Simulation summary

Formula	Symmetry	System	Method	Remark	Result
K3TlTh2S6	C2/m	-	r2SCAN+rVV10	-	field gradient Vzz (Tl) 11.1 ×10²¹ V/m²; field gradient's asymmetry (Tl) 0.46; field gradient Vzz (Th) 17.4 ×10²¹ V/m²; field gradient's asymmetry (Th) 0.31; quadrupole coupling size (Th) 1310 MHz; highest NQR line (Th) 386 MHz
monoclinic Au5Mg	C2/m	-	r2SCAN	-	states at Fermi level with spin-orbit coupling 0.29 per eV per atom
MgNiIr	Imma	(101) surface, ending in Ni over Mg and, on the other side, ending in Mg over NiIr2	r2SCAN	-	mean surface energy 1.80 J/m²; mean tensile surface stress averaged over directions 1.9 N/m
tetragonal ordered Hg0.25Cd0.75Te	I-42m	Hg-site vacancy (VHg)	r2SCAN+rVV10 with HSE06 band edges	-	unpaired electrons (charge -1) 1; unpaired electrons (charge -2) 0.00
tetragonal Mg3CaSiN4	I41/a	Li at the Ca position (LiCa)	r2SCAN with HSE06 band edges	further charges may be stable	transition level above valence band (0/-1) 0.70 eV; transition level below conduction band (0/-1) 3.01 eV
orthorhombic RhSrO3	Pnma	-	r2SCAN	-	plasma frequency 1.87 eV; rms Fermi velocity 1.95 ×10⁵ m/s; resistivity times mean free path 30.5 ×10⁻¹⁶ Ω m²; lowest plasma frequency 1.74 eV; highest plasma frequency 2.06 eV; resistivity times mean free path along best axis 26.4 ×10⁻¹⁶ Ω m²
monoclinic Pb7O7BBr3	C2/c	-	optB88-vdW	-	lattice constant a 16.394 Å; lattice constant b 9.017 Å; lattice constant c 21.491 Å; cell angle β 97.18 degrees
monoclinic TlSbSe2	P21/m	-	r2SCAN+rVV10	-	energy above hull 0.0 meV/atom; cohesive energy 3.03 eV/atom; density 7.17 g/cm³; formation energy with spin-orbit coupling -0.352 eV/atom
amorphous S51Ge49	-	-	r2SCAN+rVV10	a learned potential made the glass	density 3.67 g/cm³
tetragonal Fe4TaZr5	P4/mmm	-	r2SCAN	-	mean Bader charge (Zr) 1.16 e; mean Bader charge (Ta) -0.84 e; mean Bader charge (Fe) -1.23 e
cubic TiSnBa2O6	Fm-3m	[110] axis strained uniaxially by -3%	G0W0+BSE	-	binding energy of the lowest direct exciton 0.740 eV; energy of the lowest bright exciton 4.435 eV; refractive index at 589 nm with excitons 2.289
orthorhombic AlWO4	Cmmm	[010] axis strained uniaxially by +1.5%	HSE06	-	calculated band gap 0.00 eV